AgZn2GaO4 (I-42m) / DFT-r2SCAN / frequency of the most intense Raman mode 652 1/cm / percentage contribution of the strongest mode to the total integrated Raman intensity 45 / absolute Raman efficiency of the dominant peak 640 ×10⁻⁹ per cm per sr / total Raman efficiency S$_{tot}$ 1400 ×10⁻⁹ per cm per sr / average electronic contribution to the dielectric constant 4.93
CuI (P3m1) / r2SCAN+rVV10 / E_above_hull 13 meV atom⁻¹ / cohesive energy 2.97 eV/atom / ρ$_{calc}$ 6.04 g cm⁻³ / formation energy E$_{f}$ calculated with spin–orbit coupling (SOC) -0.166 eV/atom [experiment: CuI (F-43m): cohesive energy = 2.66 eV per atom (heats of formation), formation enthalpy = -67.8 kJ/mol (298.15 K); CuI (marshite, F-43m): density = 5.68 g/cm³ (measured specific gravity)]
KMg3CdP3 (Pmm2) / DFT (LDA) / computed electronic band gap 1.1 eV
GaGe$_{2}$Sb (I$\bar{4}$2d) / r2SCAN+rVV10 / MFP below which phonons contribute 50% of κ$_{lat}$ at 300 K (r²SCAN, BTE) 230.8 nm / four-phonon contribution to the total scattering rate of heat-carrying phonons at 300 K (BTE, r2SCAN) 9.0 %